First-principles data

crystal; symmetry; method; remark; result
PbSc4Te3; I4/mmm, No. 139; r²SCAN; -; "cell volume V 412.5 Å³; number of atoms in the cell 16; volume per atom 25.78 Å³"
RuNbO5; Cc; r2SCAN+rVV10; -; unit-cell volume (Z = 4) 314.7 Å³
CrPt; P4/mmm, No. 123; GGA-PBEsol; not the ground state; "unit-cell volume 26.35 Å³; number of formula units Z 1"
Au3HgBi2; R-3m; r²SCAN; -; "conventional cell volume (hexagonal axes, Z = 3) 401.9 Å³; volume per atom 22.33 Å³"
MgCdZn2TeS3; Cm, No. 8; DFT-LDA; -; "unit-cell volume 368.6 Å³; number of formula units Z 2"
Cs2InRhTe2Se2; P2/m, No. 10; r2SCAN+rVV10; -; "conventional cell volume 511.7 Å³; number of atoms in the cell 16"
Si (silicon); -; PET-OMat-S (machine-learned potential); -; "unit cell volume 163.3 Å³; number of atoms in the cell 8; volume per atom 20.42 Å³"
TlCaCo2Cl8; P-1; r2SCAN+U+rVV10; -; "unit cell volume (12 atoms) 310.3 Å³; volume per atom 25.86 Å³"
orthorhombic cobalt orthovanadate; -; r²SCAN; -; volume of the conventional unit cell (Z = 4) 563.7 Å³
CaMgAu2; P4/mmm, No. 123; PET-MAD-S 1.6 (machine-learned potential); -; volume of the conventional unit cell (Z = 1) 82.52 Å³
In2CS; I-42d, No. 122; PBEsol+D3; -; "conventional cell volume 326.9 Å³; number of atoms in the cell 16"
MgSiO3 (magnesium metasilicate); P21/m, No. 11; DFT-LDA; -; unit cell volume (10 atoms) 107.8 Å³
Ca2Zr2S3O3; Fmm2; PET-OMat-S (machine-learned potential); -; "volume of the conventional unit cell 730.4 Å³; number of formula units Z 4"
Be2B2O5; C2, No. 5; r²SCAN; -; "unit cell volume 251.6 Å³; number of formula units Z 4"
Tb7CoI12; R-3, No. 148; r2SCAN+rVV10; -; volume of the conventional unit cell (hexagonal axes, Z = 3) 2183 Å³
MoGaB4; Immm, No. 71; HSE; -; unit cell volume (12 atoms) 106.6 Å³
MgS2; Pnnm; r2SCAN+rVV10; -; "cell volume 115.3 Å³; number of atoms in the cell 6; volume per atom 19.22 Å³"
TaNb4; R-3m, No. 166; GGA-PBEsol; -; "volume of the conventional unit cell (hexagonal axes, 15 atoms) 263.2 Å³; volume per atom 17.55 Å³"
SrLa2HfO6; R-3, No. 148; SevenNet-l3i5 (machine-learned potential); -; "unit cell volume (hexagonal axes) 488.0 Å³; number of formula units Z 3"
MgIn4P4Te; P1, No. 1; r2SCAN+rVV10; -; "cell volume V (Z = 1) 268.9 Å³; volume per atom 26.89 Å³"
Mo2S2SeTe; P3m1; r2SCAN+D3(BJ); -; "volume of the conventional unit cell 120.6 Å³; number of formula units Z 1"
Ti3IrSi4; Pm; r²SCAN; -; volume of the conventional unit cell (Z = 1) 114.7 Å³
Sr2CuNSe; P4/mmm, No. 123; r²SCAN; -; "cell volume V (Z = 1) 105.8 Å³; volume per atom 21.16 Å³"
CaCO3; R32; DFT-LDA; -; unit cell volume (hexagonal axes, Z = 3) 176.7 Å³